At the DFT-PBEsol level, tetragonal Hf2TiZrN4 [I-4m2] shows a unit cell volume of 177.1 Å³ and a number of formula units Z of 2.

At the r2SCAN+rVV10 level, CaMg2H6 [P4/mmm] shows a unit cell volume of 104.9 Å³, a number of atoms in the cell of 9 and a volume per atom of 11.65 Å³.

At the DFT-PBEsol level, tetragonal CuZr2 [I4/mmm] shows a unit cell volume of 112.1 Å³ and a number of formula units Z of 2.

At the DFT (LDA) level, trigonal TeSe [P3_221] shows a unit cell volume of 160.8 Å³ and a number of formula units Z of 3.